{"formula": "Rb2NaAs", "sg": "Cmcm", "case": "element: Na", "xc": "PET-OMAD, harmonic (on a structure that the potential relaxed and DFT didn't)", "ratio of the lowest phonon gap's upper edge to its lower (1 if there is no gap) by a learned potential": 1.23, "zero-point energy by a learned potential [meV per atom]": 16.0, "vibrational entropy at 298 K by a learned potential [J/(mol K)]": 204.4, "harmonic heat capacity at 298 K by a learned potential [J/(mol K)]": 98.0, "mean frequency of Na's vibrations by a learned potential [cm⁻¹]": 143, "root-mean-square displacement of Na along one axis at 298 K by a learned potential [Å]": 0.195}
{"formula": "rhombohedral calcium nickel fluoride (Ca₂Ni₃F₁₂)", "sg": "R3̄", "xc": "PET-OMat, harmonic, on a structure that the potential relaxed and DFT didn't", "ratio of the lowest phonon gap's upper edge to its lower (1 if there is no gap) by a learned potential": 1.14, "zero-point energy by a learned potential [meV per atom]": 52.4, "vibrational entropy at 298 K by a learned potential [J/(mol K)]": 394}
{"formula": "Y2SeS2", "sg": "Fddd", "xc": "a learned potential, harmonic, on a structure that the potential relaxed and DFT didn't", "ratio of the lowest phonon gap's upper edge to its lower (1 if there is no gap) by a learned potential": 1, "zero-point energy by a learned potential [meV per atom]": 34.2, "vibrational entropy at 298 K by a learned potential [J/(mol K)]": 157.5}
{"formula": "Ag2InGaSe4", "sg": "I-4", "case": "element: Ag", "xc": "a learned potential, harmonic, on a structure that the potential relaxed and DFT didn't", "ratio of the lowest phonon gap's upper edge to its lower (1 if there is no gap) by a learned potential": 1.05, "zero-point energy by a learned potential [meV per atom]": 25.4, "vibrational entropy at 298 K by a learned potential [J/(mol K)]": 332.8, "mean frequency of Ag's vibrations by a learned potential [cm⁻¹]": 77, "root-mean-square displacement of Ag along one axis at 298 K by a learned potential [Å]": 0.185}
{"formula": "LiBeN", "sg": "P21/c", "xc": "a learned potential, harmonic, on a structure that the potential relaxed and DFT didn't", "ratio of the lowest phonon gap's upper edge to its lower (1 if there is no gap) by a learned potential": 1.01, "zero-point energy by a learned potential [meV per atom]": 102.8, "vibrational entropy at 298 K by a learned potential [J/(mol K)]": 29.4}
{"formula": "rhombohedral hafnium zirconium nitride (HfZr₂N₃)", "sg": "R3̄m", "xc": "PET-MAD, harmonic (on a structure that the potential relaxed and DFT didn't)", "ratio of the lowest phonon gap's upper edge to its lower (1 if there is no gap) by a learned potential": 1.66, "zero-point energy by a learned potential [meV per atom]": 62.4, "vibrational entropy at 298 K by a learned potential [J/(mol K)]": 118.8, "harmonic heat capacity at 298 K by a learned potential [J/(mol K)]": 117.6}
{"formula": "tetragonal beryllium zinc tin antimonide (BeZnSn₂Sb₄)", "sg": "I4̄2m", "xc": "PET-OMAD, harmonic (on a structure that the potential relaxed and DFT didn't)", "ratio of the lowest phonon gap's upper edge to its lower (1 if there is no gap) by a learned potential": 1.95, "zero-point energy by a learned potential [meV per atom]": 29.5, "vibrational entropy at 298 K by a learned potential [J/(mol K)]": 312.8, "harmonic heat capacity at 298 K by a learned potential [J/(mol K)]": 186.4}
{"formula": "monoclinic intermetallic IrZn", "sg": "C2/m", "case": "element: Zn", "xc": "PET-OMAD, harmonic (on a structure that the potential relaxed and DFT didn't)", "ratio of the lowest phonon gap's upper edge to its lower (1 if there is no gap) by a learned potential": 1, "zero-point energy by a learned potential [meV per atom]": 28.0, "vibrational entropy at 298 K by a learned potential [J/(mol K)]": 70.6, "harmonic heat capacity at 298 K by a learned potential [J/(mol K)]": 47.6, "mean frequency of Zn's vibrations by a learned potential [cm⁻¹]": 172, "root-mean-square displacement of Zn along one axis at 298 K by a learned potential [Å]": 0.076}
{"formula": "orthorhombic cesium sodium lithium chloride (CsNa₂Li₂Cl₅)", "sg": "Amm2", "xc": "a learned potential, harmonic, on a structure that the potential relaxed and DFT didn't", "ratio of the lowest phonon gap's upper edge to its lower (1 if there is no gap) by a learned potential": 1.03, "zero-point energy by a learned potential [meV per atom]": 30.4, "vibrational entropy at 298 K by a learned potential [J/(mol K)]": 362}
{"formula": "orthorhombic NaSiBO₄", "sg": "Pca2₁", "xc": "a learned potential, harmonic, on a structure that the potential relaxed and DFT didn't", "ratio of the lowest phonon gap's upper edge to its lower (1 if there is no gap) by a learned potential": 1.22, "zero-point energy by a learned potential [meV per atom]": 104.0, "vibrational entropy at 298 K by a learned potential [J/(mol K)]": 93.1}
{"formula": "hexagonal technetium hydride (TcH)", "sg": "P6₃/mmc", "case": "element: H", "xc": "PET-MAD, harmonic (on a structure that the potential relaxed and DFT didn't)", "ratio of the lowest phonon gap's upper edge to its lower (1 if there is no gap) by a learned potential": 2.73, "zero-point energy by a learned potential [meV per atom]": 89.9, "vibrational entropy at 298 K by a learned potential [J/(mol K)]": 33.2, "harmonic heat capacity at 298 K by a learned potential [J/(mol K)]": 32.0, "mean frequency of H's vibrations by a learned potential [cm⁻¹]": 787, "root-mean-square displacement of H along one axis at 298 K by a learned potential [Å]": 0.155}
{"formula": "Ca3CdCr8O16", "sg": "P-4m2", "xc": "a learned potential, harmonic, on a structure that the potential relaxed and DFT didn't", "ratio of the lowest phonon gap's upper edge to its lower (1 if there is no gap) by a learned potential": 1, "zero-point energy by a learned potential [meV per atom]": 72.6, "vibrational entropy at 298 K by a learned potential [J/(mol K)]": 445}
{"formula": "tetragonal strontium gallium telluride (SrGa₂Te₄)", "sg": "I422", "case": "element: Sr", "xc": "PET-MAD, harmonic (on a structure that the potential relaxed and DFT didn't)", "ratio of the lowest phonon gap's upper edge to its lower (1 if there is no gap) by a learned potential": 1.21, "zero-point energy by a learned potential [meV per atom]": 21.1, "vibrational entropy at 298 K by a learned potential [J/(mol K)]": 310.1, "harmonic heat capacity at 298 K by a learned potential [J/(mol K)]": 169.4, "mean frequency of Sr's vibrations by a learned potential [cm⁻¹]": 83, "root-mean-square displacement of Sr along one axis at 298 K by a learned potential [Å]": 0.137}
{"formula": "tetragonal cesium strontium phosphide (CsSrP)", "sg": "P4/nmm", "case": "element: Cs", "xc": "PET-MAD, harmonic (on a structure that the potential relaxed and DFT didn't)", "ratio of the lowest phonon gap's upper edge to its lower (1 if there is no gap) by a learned potential": 1.24, "zero-point energy by a learned potential [meV per atom]": 21.0, "vibrational entropy at 298 K by a learned potential [J/(mol K)]": 139.2, "harmonic heat capacity at 298 K by a learned potential [J/(mol K)]": 72.3, "mean frequency of Cs's vibrations by a learned potential [cm⁻¹]": 45}
{"formula": "wurtzite InP", "sg": "P63mc", "xc": "PET-MAD, harmonic (on a structure that the potential relaxed and DFT didn't)", "ratio of the lowest phonon gap's upper edge to its lower (1 if there is no gap) by a learned potential": 1.71, "zero-point energy by a learned potential [meV per atom]": 37.6, "vibrational entropy at 298 K by a learned potential [J/(mol K)]": 64.2, "harmonic heat capacity at 298 K by a learned potential [J/(mol K)]": 45.2, "measured": "InP (F-43m): standard entropy = 59.8 J/(mol K) (298 K); InP (zincblende, F-43m): heat capacity = 45.2 J/(mol K) (298 K)"}
{"formula": "Li2CaY4Cu3", "sg": "P4/mmm", "case": "element: Ca", "xc": "a learned potential, harmonic, on a structure that the potential relaxed and DFT didn't", "ratio of the lowest phonon gap's upper edge to its lower (1 if there is no gap) by a learned potential": 1.27, "zero-point energy by a learned potential [meV per atom]": 26.2, "vibrational entropy at 298 K by a learned potential [J/(mol K)]": 387, "mean frequency of Ca's vibrations by a learned potential [cm⁻¹]": 126, "root-mean-square displacement of Ca along one axis at 298 K by a learned potential [Å]": 0.163}
{"formula": "rhombohedral rubidium tin oxide (Rb₂Sn₂O₃)", "sg": "R3̄m", "xc": "a learned potential, harmonic, on a structure that the potential relaxed and DFT didn't", "ratio of the lowest phonon gap's upper edge to its lower (1 if there is no gap) by a learned potential": 1.74, "zero-point energy by a learned potential [meV per atom]": 39.1, "vibrational entropy at 298 K by a learned potential [J/(mol K)]": 242.9}
{"formula": "monoclinic scandium titanium iron silicide (Sc₃TiFe₂Si₄)", "sg": "Cm", "xc": "PET-OMat, harmonic (on a structure that the potential relaxed and DFT didn't)", "ratio of the lowest phonon gap's upper edge to its lower (1 if there is no gap) by a learned potential": 1.1, "zero-point energy by a learned potential [meV per atom]": 46.8, "vibrational entropy at 298 K by a learned potential [J/(mol K)]": 237, "harmonic heat capacity at 298 K by a learned potential [J/(mol K)]": 218}
{"formula": "monoclinic Ca₅Si₂N₆", "sg": "Cm", "xc": "PET-MAD, harmonic (on a structure that the potential relaxed and DFT didn't)", "ratio of the lowest phonon gap's upper edge to its lower (1 if there is no gap) by a learned potential": 1.08, "zero-point energy by a learned potential [meV per atom]": 72.3, "vibrational entropy at 298 K by a learned potential [J/(mol K)]": 235, "harmonic heat capacity at 298 K by a learned potential [J/(mol K)]": 238}
{"formula": "monoclinic sodium mercury scandium oxide (NaHg₂ScO₄)", "sg": "C2/m", "xc": "PET-MAD, harmonic (on a structure that the potential relaxed and DFT didn't)", "ratio of the lowest phonon gap's upper edge to its lower (1 if there is no gap) by a learned potential": 1.27, "zero-point energy by a learned potential [meV per atom]": 53.2, "vibrational entropy at 298 K by a learned potential [J/(mol K)]": 209.6, "harmonic heat capacity at 298 K by a learned potential [J/(mol K)]": 164.8}
{"formula": "cubic zirconium nickel antimonide (Zr₃Ni₃Sb₄)", "sg": "I4̄3d", "case": "element: Sb", "xc": "a learned potential, harmonic, on a structure that the potential relaxed and DFT didn't", "ratio of the lowest phonon gap's upper edge to its lower (1 if there is no gap) by a learned potential": 1.04, "zero-point energy by a learned potential [meV per atom]": 30.9, "vibrational entropy at 298 K by a learned potential [J/(mol K)]": 329, "mean frequency of Sb's vibrations by a learned potential [cm⁻¹]": 147, "root-mean-square displacement of Sb along one axis at 298 K by a learned potential [Å]": 0.067}
{"formula": "monoclinic Te₆O₁₁Cl₂", "sg": "P2₁", "xc": "a learned potential, harmonic, on a structure that the potential relaxed and DFT didn't", "ratio of the lowest phonon gap's upper edge to its lower (1 if there is no gap) by a learned potential": 1.34, "zero-point energy by a learned potential [meV per atom]": 58.0, "vibrational entropy at 298 K by a learned potential [J/(mol K)]": 475}
{"formula": "hexagonal MgBH₅", "sg": "P6₁", "xc": "a learned potential, harmonic, on a structure that the potential relaxed and DFT didn't", "ratio of the lowest phonon gap's upper edge to its lower (1 if there is no gap) by a learned potential": 1.29, "zero-point energy by a learned potential [meV per atom]": 190.7, "vibrational entropy at 298 K by a learned potential [J/(mol K)]": 83.3}
{"formula": "tetragonal potassium sodium beryllium fluoride (KNa₂BeF₅)", "sg": "I4/mcm", "case": "element: Na", "xc": "a learned potential, harmonic, on a structure that the potential relaxed and DFT didn't", "ratio of the lowest phonon gap's upper edge to its lower (1 if there is no gap) by a learned potential": 1.08, "zero-point energy by a learned potential [meV per atom]": 54.0, "vibrational entropy at 298 K by a learned potential [J/(mol K)]": 231.3, "mean frequency of Na's vibrations by a learned potential [cm⁻¹]": 168}